Calculated properties

1. ScRhPdCd (F-43m), on the lattice of ScRhNiCd: r²SCAN minimum optical phonon frequency ω_min at the Γ point (imaginary modes negative) 157.2 cm-1